{"compound": "Pa2Co6C", "space_group": "Fm-3m", "method": "Meep, on r2SCAN", "wire-grid polarizer extinction ratio at 365 nm [dB]": 46.9, "wire-grid polarizer transmittance at 365 nm [%]": 60}
{"compound": "Pd4SnSb3", "space_group": "Imm2", "system": "gap: HSE06, wavelength: 365, period: 100, width: 30, height: 150", "method": "an index that was given by hand", "remark": "with an index that was given by hand", "wire-grid polarizer extinction ratio at 365 nm [dB]": 23.6, "wire-grid polarizer transmittance at 365 nm [%]": 68, "index of refraction of the film at 365 nm": 1.51, "thin-film extinction coefficient (k) at λ = 365 nm": 2.88}
{"compound": "TiMoS3", "space_group": "P21/m", "method": "Meep, on r2SCAN", "wire-grid polarizer extinction ratio at 365 nm [dB]": 24.6, "wire-grid polarizer transmittance at 365 nm [%]": 67}
{"compound": "Sc5AsSe4", "space_group": "Immm", "method": "Meep, on r2SCAN", "wire-grid polarizer extinction ratio at 365 nm [dB]": 13.3, "wire-grid polarizer transmittance at 365 nm [%]": 72}
{"compound": "ScCu6Si2", "space_group": "P4/mmm", "method": "Meep, on r2SCAN", "wire-grid polarizer extinction ratio at 365 nm [dB]": 26.4, "wire-grid polarizer transmittance at 365 nm [%]": 67}
{"compound": "Sr2N", "space_group": "R-3m", "method": "Meep, on r2SCAN", "wire-grid polarizer extinction ratio at 365 nm [dB]": 10.4, "wire-grid polarizer transmittance at 365 nm [%]": 65}
{"compound": "Li2AgSb", "space_group": "F-43m", "method": "Meep, on r2SCAN+rVV10 with the gap of HSE06", "wire-grid polarizer extinction ratio at 365 nm [dB]": 52.0, "wire-grid polarizer transmittance at 365 nm [%]": 56}